Computed values

When Au3Sb [Pmmn] is calculated with PET-OMat-S (machine-learned potential) (remark: doubtful: it relaxed to a cell whose proportions differ from the given one's by over 8%), the volume of the unit cell (Z = 2) is 162.0 Å³ and the volume per atom is 20.26 Å³.